tetragonal YScPdZn [#99] by DFT (r2SCAN) => ħω_p 4.30 eV, rms band velocity at the Fermi level 4.89 ×10⁵ m/s, λ × ρ_0 13.4 ×10⁻¹⁶ Ω m², minimum plasma frequency 3.79 eV, ω_p,max 4.53 eV, best-axis ρλ 12.3 ×10⁻¹⁶ Ω m²
tetragonal ordered ZnSe0.5S0.5 [#115], 3 + 3 superlattice by DFT (r2SCAN) => lattice contribution to the thermal conductivity normal to the c axis at 300 K 15.64 W/(m K), lattice thermal conductivity in the c direction at 300 K 11.99 W/(m K), orientation-averaged phonon thermal conductivity at 300 K for isotopically pure material 15.05 W/(m K)
orthorhombic Nd3Ni2Sn7 [#65], (0 1 0) surface plane, top layer a half layer of NdSn, then 2 Sn by DFT (r2SCAN) => surface formation energy 0.97 J/m^2
orthorhombic Li6CdTl5 [#71] by DFT (r2SCAN) => ħω_p 7.38 eV, rms band velocity at the Fermi level 11.6 ×10⁵ m/s, λ × ρ_0 10.8 ×10⁻¹⁶ Ω m², minimum plasma frequency 7.17 eV, ω_p,max 7.63 eV, best-axis ρλ 10.3 ×10⁻¹⁶ Ω m²
Ra3Ga [P63/m] by Meep, on r2SCAN => 365 nm extinction ratio as a wire-grid polarizer 17.2 dB, wire-grid polarizer transmittance at 365 nm 62 %
tetragonal FrLiCdS2 [#119] by r2SCAN+rVV10 shifted to the HSE06 gap => long-wavelength index of refraction 2.12, high-frequency dielectric constant 4.49, n(589 nm) 2.21, static electronic birefringence 0.041, 589 nm birefringence 0.048, V-number 15
rhombohedral SrNiF6 [#166], at 8 GPa by M11 => calculated band gap 9.64 eV
rhombohedral MnMoF6 [#148] by hybrid DFT (HSE06) => calculated direct gap E_g^dir 2.36 eV
orthorhombic AgCrTaS4 [#74] by DFT (r2SCAN) => average QTAIM charge of Ag 0.48 e, average QTAIM charge of Cr 1.38 e, average QTAIM charge of Ta 2.07 e, average QTAIM charge of S -0.98 e
cubic Sc2O3 [Ia-3], Mg on Sc's site next to interstitial H by hybrid DFT (HSE06) => pair binding energy for Mg_Sc⁰ + H_i⁺¹ → (Mg_Sc–H_i)⁺¹ (> 0 is attractive) 0.24 eV, pair binding energy for Mg_Sc⁻¹ + H_i⁺¹ → (Mg_Sc–H_i)⁰ (> 0 is attractive) 0.55 eV, pair binding energy for Mg_Sc⁻¹ + H_i⁻¹ → (Mg_Sc–H_i)⁻² (> 0 is attractive) -0.20 eV
monoclinic CsGa3S5 [#14] by r2SCAN+rVV10 => principal EFG component V_zz at the Cs site 4.65 ×10²¹ V/m², EFG asymmetry parameter η at the Cs site 0.72, magnitude of the Cs quadrupole coupling constant 0.386 MHz, highest Cs NQR frequency 0.078 MHz
La6AsTe3S2 [C2/m] by r2SCAN+rVV10 => imaginary part of the interband dielectric function at 3 eV 4.9, imaginary part of the interband dielectric function at 5 eV 8.1
tetragonal CdBeSe2 [#122], temperature: 600, bands: hse06, carriers: electrons, doping: 19 by AMSET without the carriers' screening of phonons (r2SCAN's bands fitted to HSE06's, with spin-orbit coupling) => μ_e (AMSET, 600 K) 82 cm²/Vs, AMSET-calculated n-type mobility at 600 K along the axis with the second-highest mobility 84 cm²/Vs, ratio of POP to total scattering rate for electrons in the pristine crystal at T = 600 K 97 %, polar optical phonon scattering rate of electrons in the pure crystal at 600 K 99.0 per ps, μ_n from AMSET at 600 K and 10¹⁹ electrons/cm³ 63 cm²/Vs, σ (AMSET, n_e = 10¹⁹ cm⁻³, T = 600 K) 102 S/cm
monoclinic Ti3Zr2C2N3 [#12], point defect Hf_Zr, 25% Hf by SCAN => DOS within ~0.4 eV of E_F 0.311 states/eV per atom
tetragonal ScVCu4Al2 [#141] by DFT (r2SCAN) => net magnetization 0.00 Bohr magnetons per atom
C3H7N9O [P21/c] by r2SCAN+rVV10 => principal EFG component V_zz at the O site 13.8 ×10²¹ V/m², EFG asymmetry parameter η at the O site 0.40, magnitude of the O quadrupole coupling constant 8.55 MHz, highest O NQR frequency 2.49 MHz